Computed values

Task: estimate the DFT (PBEsol) result for InGa2As3 (No. 25).
Answer: lowest zone-center optical phonon frequency (negative if imaginary) 45.30 cm-1, lattice thermal conductivity at 300 K, averaged over x, y and z 15.58 W m-1 K-1 and direction-averaged lattice contribution to the thermal conductivity at 300 K with every element isotopically pure 15.66 W m-1 K-1

Q: What does HSE06 hybrid DFT give for Y3Mg4Al2 (No. 12)?
A: The calculated energy gap is 0.0 eV.

Task: estimate the r2SCAN meta-GGA result for Mg2Au3 (No. 43).
Answer: mean ε2 over 800–2500 nm (interband only, no Drude term) 47

Q: What does r2SCAN meta-GGA give for Ir3Ge7 (Im-3m)?
A: The bulk modulus B is 163 GPa.

Q: What does r²SCAN+U shifted to the HSE06 gap give for VPO4 (No. 9)?
A: The refractive index (589 nm, 44° from c) is 1.87, the refractive index for 589 nm light polarised parallel to the b-axis is 1.89 and the refractive index at 589 nm for light polarized at 13° to a is 2.05.

Task: estimate the r2SCAN meta-GGA result for Ca5Al2Si2N8 (No. 60).
Answer: shortest Si–N distance 1.70 angstrom, shortest Al–N distance 1.84 angstrom and shortest Ca–N distance 2.37 angstrom

Q: What does r2SCAN meta-GGA give for Sn6SiO8 (No. 186) (remark: has imaginary modes)?
A: The clamped-ion dielectric permittivity ε(∞) is 5.13, the RI is 2.27, the refractive index anisotropy (Δn) is 0.034, the optical reflectivity at photon energies below Eg is 0.150, the electronic contribution to the polarizability is 38.0 Å³ per formula unit and the maximum polar LO phonon wavenumber is 873 cm-1.

Q: What does r²SCAN+U give for CoTeO4 (No. 14) (remark: without LO-TO splitting)?
A: The maximum zone-center phonon frequency (no LO-TO splitting) is 754 cm-1.

Q: What does r²SCAN+rVV10 give for hexagonal ZnIn2S4 (No. 164)?
A: The ρ_calc is 4.34 g/cc, the formation energy ΔEcp relative to the most competing phases is 83 meV per atom and the energy of cohesion is 3.51 eV/atom.
Experimentally, ZnIn2S4 ((III)a layered polytype, R3m) has a density of 4.42 g/cm³.

Task: estimate the r²SCAN with HSE06 band edges result for Al3Mg on amorphous SiO2 (remark: a learned potential made the glass; doubtful).
Answer: p-type Schottky barrier 5.768 eV

Q: What does DFT (PBEsol) give for Mg3Be2Se2Te3 (No. 44) (remark: without LO-TO splitting)?
A: The maximum zone-center phonon frequency (no LO-TO splitting) is 477 cm-1.

Task: estimate the HSE06 hybrid DFT result for fluorine on the selenium site in wurtzite BeSe (remark: further charges may be stable).
Answer: transition level (-1/+1) above Ev 2.80 eV and transition level (-1/+1) below Ec 1.32 eV